We ran DFT-r2SCAN on MgZnS<sub>2</sub> (Pmc2<sub>1</sub>) and found that its refractive index for polarisation parallel to the a-axis is 2.130, its n (E ∥ b) is 2.101 and its refractive index n<sub>c</sub> (E ∥ c) is 2.132.

When Ca<sub>2</sub>GeP<sub>2</sub> (Cmc2<sub>1</sub>) is calculated with DFT-r2SCAN, the refractive index for polarisation parallel to the a-axis is 3.503, the n (E ∥ b) is 3.269 and the refractive index n<sub>c</sub> (E ∥ c) is 3.237.

We ran r²SCAN and r²SCAN+rVV10 on SrB<sub>2</sub>Se<sub>6</sub> (Cmc2<sub>1</sub>) and found that its refractive index for polarisation parallel to the a-axis is 2.594, its n (E ∥ b) is 2.317 and its refractive index n<sub>c</sub> (E ∥ c) is 2.205.

When SrSi<sub>7</sub>P<sub>10</sub> (P1) is calculated with DFT-r2SCAN, the RI for light linearly polarised in the direction θ = 78° (from z), φ = 165° (from x) is 3.151, the RI for light linearly polarised in the direction θ = 40° (from z), φ = 60° (from x) is 3.158 and the RI for light linearly polarised in the direction θ = 53° (from z), φ = −95° (from x) is 3.255.

When RbCu2VS4 (Ama2) is calculated with DFT-r2SCAN, the refractive index for polarisation parallel to the a-axis is 2.276, the n (E ∥ b) is 2.176 and the refractive index n<sub>c</sub> (E ∥ c) is 2.509.

When Ag<sub>2</sub>SiTe<sub>3</sub> (Cc) is calculated with DFT-r2SCAN, the RI for light linearly polarised in the direction θ = 75° (from z), φ = 0° (from x) is 3.149, the n (E ∥ b) is 3.290 and the refractive index n<sub>c</sub> (E ∥ c) is 3.408.

We ran DFT-r2SCAN on Ag<sub>2</sub>GaAlO<sub>4</sub> (I-4) and found that its n<sub>o</sub> is 2.066 and its refractive index n<sub>c</sub> (E ∥ c) is 2.026.

We ran DFT-r2SCAN on B<sub>8</sub>O (Cm) and found that its RI for light linearly polarised in the direction θ = 18° (from z), φ = 180° (from x) is 2.500, its n (E ∥ b) is 2.528 and its RI for light linearly polarised in the direction θ = 72° (from z), φ = 0° (from x) is 2.531.

When GaAlSe<sub>3</sub> (Cmc2<sub>1</sub>) is calculated with DFT-r2SCAN, the refractive index for polarisation parallel to the a-axis is 2.672, the n (E ∥ b) is 2.347 and the refractive index n<sub>c</sub> (E ∥ c) is 2.785.

When Ag<sub>2</sub>Al<sub>2</sub>Te<sub>3</sub>Se (C2) is calculated with r²SCAN and r²SCAN+rVV10, the RI for light linearly polarised in the direction θ = 78° (from z), φ = 0° (from x) is 2.668, the RI for light linearly polarised in the direction θ = 12° (from z), φ = 180° (from x) is 2.710 and the n (E ∥ b) is 2.710.

We ran DFT-r2SCAN on Ag2AsPSe4 (P1) and found that its RI for light linearly polarised in the direction θ = 89° (from z), φ = 50° (from x) is 2.590, its RI for light linearly polarised in the direction θ = 29° (from z), φ = −42° (from x) is 2.929 and its RI for light linearly polarised in the direction θ = 61° (from z), φ = 140° (from x) is 3.008.

Experimentally, SiO2 (Cc) has a refractive index of 1.47 (tridymite, at 589 nm, average over directions). We ran DFT-r2SCAN on SiO<sub>2</sub> (Cc) and found that its RI for light linearly polarised in the direction θ = 66° (from z), φ = 0° (from x) is 1.462, its n (E ∥ b) is 1.463 and its RI for light linearly polarised in the direction θ = 24° (from z), φ = 180° (from x) is 1.466.